DFT results

SrPd2As2 (#139) was studied in r2SCAN, where its unit cell volume equals 198.5 Å³ and its number of atoms in the cell equals 10.
Hf8CrB18 (#166) was studied in r2SCAN, where its unit cell volume (hexagonal axes, Z = 3) equals 788.1 Å³ and its volume per atom equals 9.730 Å³.
MgCr3S4 (#15) was studied in r2SCAN, where its unit cell volume equals 541.4 Å³ and its number of atoms in the cell equals 32.
SiTe2 (silicon ditelluride) (#43) was studied in r2SCAN+rVV10, where its unit cell volume equals 2547 Å³, its number of formula units Z equals 24 and its volume per atom equals 35.37 Å³.
ZrSi4C4Sn (#8) was studied in PBEsol, where its unit cell volume equals 273.5 Å³ and its number of formula units Z equals 2.
Within r2SCAN, TbNiGe2 (#63) is found to have a unit cell volume of 281.6 Å³ and a number of atoms in the cell of 16.
Sn2ClF3 (#198) was studied in r2SCAN+rVV10, where its unit cell volume (Z = 4) equals 459.1 Å³ and its volume per atom equals 19.13 Å³.
Al3C2Si (#194) was studied in PBEsol, where its unit cell volume (12 atoms) equals 140.8 Å³.
Within LDA, Mg7Zn (#225) is found to have a unit cell volume of 655.2 Å³, a number of formula units Z of 4 and a volume per atom of 20.48 Å³.
Nd2Cu2O5 (#55) was studied in r2SCAN+U, where its unit cell volume (Z = 2) equals 216.4 Å³.
Ba6N2AsP (#225) was studied in WC, where its unit cell volume (Z = 4) equals 1226 Å³.
Within PBEsol, CrOs3 (#59) is found to have a unit cell volume of 106.4 Å³, a number of formula units Z of 2 and a volume per atom of 13.30 Å³.
Within r2SCAN, CaSc2Ga6 (#191) is found to have a unit cell volume of 168.2 Å³ and a number of formula units Z of 1.
HgMg3S2Se2 (#25) was studied in rSCAN, where its unit cell volume (8 atoms) equals 200.8 Å³.
Ag3GeTe4 (#121) was studied in r2SCAN+rVV10, where its unit cell volume equals 488.5 Å³ and its number of atoms in the cell equals 16.
Ca2Ir2AlSi (#99) was studied in r2SCAN, where its unit cell volume (Z = 1) equals 124.5 Å³.
C12H11ClO (#9) was studied in r2SCAN+rVV10, where its unit cell volume (Z = 4) equals 928.0 Å³.
Within r2SCAN, BaPbSn2O6 (P4/mmm) is found to have a unit cell volume of 138.7 Å³, a number of formula units Z of 1 and a volume per atom of 13.87 Å³.
Within WC, Na2InGaTe4 (#121) is found to have a unit cell volume of 569.6 Å³, a number of atoms in the cell of 16 and a volume per atom of 35.60 Å³.
Na2ScSbS4 (#10) was studied in WC, where its unit cell volume (Z = 1) equals 168.7 Å³ and its volume per atom equals 21.09 Å³.
Within r2SCAN, ScMgIr (#189) is found to have a unit cell volume (9 atoms) of 164.0 Å³ and a volume per atom of 18.22 Å³.
Within PBEsol+U, Li2BaHfO4 (#121) is found to have a unit cell volume (16 atoms) of 219.7 Å³ and a volume per atom of 13.73 Å³.
InGa3Al2As6 (#8) was studied in PET-OMAD-S (machine-learned potential), where its unit cell volume equals 568.1 Å³ and its number of formula units Z equals 2.
ErMn6Ge6 (P6/mmm) was studied in PBE, where its unit cell volume (Z = 1) equals 188.4 Å³.